Calculated properties

formula, space group, method, result
ZrFeCl6, P-31c, r²SCAN+U+rVV10, unit cell volume (16 atoms) 400.3 Å³; volume per atom 25.02 Å³
MgZn2-type Os2Tb, -, r²SCAN, unit cell volume (Z = 4) 214.8 Å³